compound	space group	functional	electron effective mass [m_e]
orthorhombic indium(III) phosphate (InPO4)	C2221	r2SCAN meta-GGA	0.51